Computed values

Formula & Space group & Functional & Result \\
\hline
BiSiTe3 & P-31m & r2SCAN+rVV10 & electron effective mass in the ab plane 0.32 m_e; electron effective mass along c 0.21 m_e \\
triclinic PbThP$_{2}$O$_{8}$ & P$\bar{1}$ & r2SCAN meta-GGA & electron effective mass along an axis tilted 19 degrees from [1$\bar{1}$0] 36 m_e; electron effective mass along an axis tilted 24 degrees from [11$\bar{1}$] 41 m_e \\
C7H14ClNO6 & P-1 & r2SCAN+rVV10 & electron mass in a direction 28° away from the perpendicular to the b–c plane 15 m_e; electron effective mass along an axis tilted 11 degrees from [101] 29 m_e \\
monoclinic ScAgCsCl$_{5}$ & C2/c & r2SCAN+rVV10 & electron effective mass m$_{e}$* at 3° from the (001) normal 0.86 m_e; effective mass m$_{n}$* for electrons 3° away from the a axis 2.4 m_e; conduction-band effective mass along b 2.8 m_e \\
RbTlIBr & P4/mmm & r2SCAN+rVV10 & electron effective mass in the ab plane 0.32 m_e; electron effective mass along c 0.91 m_e \\
CaSn3(P2O7)2 & P21/c & r2SCAN meta-GGA & electron mass in a direction 5° away from the perpendicular to the b–c plane 1.5 m_e; conduction-band effective mass along b 3.3 m_e; electron effective mass at 5° from the c axis 6.0 m_e \\
monoclinic IrK$_{2}$O$_{4}$ & C2/m & r2SCAN meta-GGA & conduction-band effective mass along b 2.1 m_e; electron effective mass at 5° from the c axis 5.5 m_e; electron mass in a direction 5° away from the perpendicular to the b–c plane 46 m_e \\
monoclinic TcBaO$_{4}$Br & C2/m & r2SCAN+rVV10 & electron effective mass at 4° from the c axis 4.2 m_e; electron mass in a direction 4° away from the perpendicular to the b–c plane 22 m_e; conduction-band effective mass along b 33 m_e \\
orthorhombic AlAg$_{2}$F$_{5}$ & Cmcm & r2SCAN meta-GGA & electron effective mass along c 0.50 m_e; electron effective mass m$_{e}$* along the a direction 0.55 m_e; conduction-band effective mass along b 0.61 m_e \\